{"formula": "Rb₃Au₃Sb₂", "sg": "R-3m, no. 166", "case": "p-type conduction", "xc": "HSE06 + SOC", "Seebeck coefficient at 900 K (doping 1e+18 per cm³) [μV/K]": 718, "Seebeck coefficient at 900 K (doping 1e+19 per cm³) [μV/K]": 521, "Seebeck coefficient at 900 K (doping 1e+20 per cm³) [μV/K]": 323, "Seebeck coefficient at 900 K (doping 1e+21 per cm³) [μV/K]": 134}
{"formula": "Cu2MgSnS4", "sg": "Pm", "xc": "r2SCAN+rVV10", "shear modulus [GPa]": 29, "Young's modulus [GPa]": 77}